Formula; Symmetry; System; Theory; Remark; Result
ZnDyAsO; P4/nmm; -; HSE06; 4f levels left out; computed band gap 1.8 eV
PuSbO5; C2/c; -; r2SCAN+U; -; "antimony 5p occupation number per atom 1.0; band center ε_5p − E_VBM of occupied Sb states -4.82 eV; oxygen 2p occupation number per atom 4.8; band center ε_2p − E_VBM of occupied O states -2.49 eV"
Sc2O2S(0001) (P6_3/mmc)/PbS(100) (Fm-3m) heterointerface; -; -; r2SCAN+rVV10 with HSE06 band edges; -; VBO (film relative to the substrate) -1.34 eV
RuCu2Ba3O9; C2/m; -; r2SCAN+U; -; E_f -1.8 eV atom⁻¹
ZrIn3; I4/mmm; dilute Mn solute; r²SCAN; "it replaces In; with a chemical potential of -0.13 eV for the replaced atom"; solution enthalpy referenced to the pure solute element 0.45 eV
antiperovskite Sr3GeO; Pnma; -; r2SCAN+rVV10 and r2SCAN; -; "electron Fröhlich parameter α_e 0.518; polaron binding energy E_pol (electron) 13 meV; e⁻ polaron eff. mass 0.19 m_0; hole Fröhlich parameter α_h 0.552; polaron binding energy E_p (holes) 14 meV; hole polaron effective mass 0.21 m_0"
GaP(100)–TiIr3 interface; -; -; r2SCAN with HSE06 band edges; this method failed its lab check; "barrier height Φ_Bn 1.03 eV; barrier height Φ_Bp 1.20 eV"
Ti2Ru3As2; R3m; -; r²SCAN; -; "computed V(∂E_g^dir/∂V) -5.61 eV; bulk modulus 208 GPa"
Co2MnTi; P4/mmm; -; r²SCAN; -; "volume dependence of the magnetic moment, ∂ln m/∂ln V 0.93; bulk modulus 169 GPa"
H4MnAs3NS6; R3; +1.5% biaxial strain in the (0001) plane; r2SCAN0; -; maximum site-projected spin moment 4.611 μB
BiPd12Sc3; P4/mmm; -; r²SCAN; -; "Fermi-level DOS projected onto Sc 3d orbitals (per eV per Sc atom) 0.28; Fermi-level DOS projected onto Pd 4d orbitals (per eV per Pd atom) 0.28; Fermi-level DOS projected onto Bi 6s orbitals (per eV per Bi atom) 0.018; Fermi-level DOS projected onto Bi 6p orbitals (per eV per Bi atom) 0.38"
GaSrO3; Pm-3m; -; r²SCAN; -; average volume per atom 12 Å³ per atom
Ti3AgAl4; P2/m; -; HSE06; -; DOS within ~0.4 eV of E_F 0.518 states/eV per atom
Sn3Ca9O2(10-10) slab; P-3m1; CaSn-terminated, with 2 Ca beneath; r²SCAN; -; work function φ 3.2 eV
stibnite antimony trisulfide; -; antisite antimony on the sulfur sublattice (SbS), 4c site at fractional coordinates (0.38, 0.25, 0.56), growth optimized for forming this defect; r2SCAN+rVV10 with HSE06 band edges; -; "formation energy in the +3 charge state with the Fermi level at the valence band maximum -1.38 eV; formation energy in the +2 charge state with the Fermi level at the valence band maximum -0.22 eV; formation energy in the +1 charge state with the Fermi level at the valence band maximum -0.05 eV; formation energy in the 0 charge state with the Fermi level at the valence band maximum 1.16 eV; formation energy in the -1 charge state with the Fermi level at the valence band maximum 1.99 eV"
Sn2Ba6N; P2_1/c; 119Sn Mössbauer spectrum; r²SCAN; -; "tin isomer shift referenced to SnO2 or CaSnO3 1.92 mm/s; tin quadrupole splitting Δ 0.33 mm/s; V_zz(Sn) -3.48 ×10²¹ V/m²; EFG asymmetry parameter η at the Sn site 0.95"
CdCu2GeTeSe3; Cm; -; r2SCAN+rVV10; -; effective mass of electrons 0.06 m_0
MoZnN2; P6_3/mmc; -; r²SCAN; -; "average atomic basin volume of zinc from Bader analysis 8.3 Å^3; average atomic basin volume of molybdenum from Bader analysis 10.6 Å^3; average atomic basin volume of nitrogen from Bader analysis 10.1 Å^3"
Al3In4P3As4; Cm; substitutional germanium on the aluminum site (GeAl) (site 2 of 3), on 1 of 9 sublattice sites; r2SCAN+D3(BJ)-ATM; -; computed electronic gap between occupied and empty levels 0.000 eV
BiAu3Mg2; P4/mmm; -; optB88-vdW; -; DOS within ~0.2 eV of E_F 0.360 states/eV per atom
In2BaP2; P2_1/c; -; r2SCAN+rVV10; -; "barium 5p occupation number per atom 6.0; band center ε_5p − E_VBM of occupied Ba states -13.51 eV; indium 5s occupation number per atom 1.1; band center ε_5s − E_VBM of occupied In states -5.72 eV; indium 5p occupation number per atom 1.9; phosphorus 3p occupation number per atom 4.1"
Ta2InBiO8; P2/c; -; r²SCAN; -; bulk modulus B_0 163 GPa
Ni11Ge2Te4; P4mm; -; r2SCAN+rVV10; -; E_f -0.2 eV atom⁻¹
HgCs2O2; I4/mmm; -; r2SCAN+rVV10; -; "energy above the convex hull 0.0 meV atom⁻¹; energy of cohesion 2.80 eV atom⁻¹; ρ_calc 6.04 g/cm³; formation energy with SOC -1.215 eV atom⁻¹"